Computed values

Fe₅Pt₃Ni₄ (space group Pm) by EAM (force field) → cell volume V 140.1 Å³, number of formula units Z 1, volume per atom 11.67 Å³